First-principles data

At the PBE level, InGaAl2O6 (Cm) shows a cell volume V of 223.3 Å³ and a number of formula units Z of 2.
According to PBE, LaRh2Ga (Cmcm) has a cell volume V (Z = 4) of 307.4 Å³.
At the revPBE level, Ti2GeO6 (C222) shows a cell volume V (18 atoms) of 351.4 Å³.
According to PBEsol, HfTa2NbN4 (P-6m2) has a cell volume V (8 atoms) of 85.10 Å³.
At the EAM (force field) level, CoPdNi6 (P4/mmm) shows a cell volume V of 91.89 Å³ and a number of formula units Z of 1.
According to PBE, zinc-blende BeS (F-43m) has a cell volume V (8 atoms) of 116.1 Å³ and a volume per atom of 14.52 Å³.
According to SevenNet-l3i5 (machine-learned potential), TaNbIr (Fmmm) has a cell volume V of 425.9 Å³, a number of atoms in the cell of 24 and a volume per atom of 17.75 Å³.
According to r2SCAN, ZnPtF5 (C2/c) has a cell volume V of 395.6 Å³ and a number of atoms in the cell of 28.
According to PBEsol, Ge5C (I-4m2) has a cell volume V of 225.3 Å³ and a number of atoms in the cell of 12.
At the r2SCAN+rVV10 level, CsZn5Cl11 (C2/m) shows a cell volume V of 839.8 Å³, a number of atoms in the cell of 34 and a volume per atom of 24.70 Å³.
At the r2SCAN+D3(BJ) level, zinc-blende BP (F-43m) shows a cell volume V (Z = 4) of 92.39 Å³.
At the r2SCAN+rVV10 level, GeF4 (I-43m) shows a cell volume V (Z = 2) of 146.4 Å³.